Task: estimate the DFT (PBEsol) result for Bi2Pt5Sc (space group I4/mmm).
Answer: net magnetic moment 0.00 μB per formula unit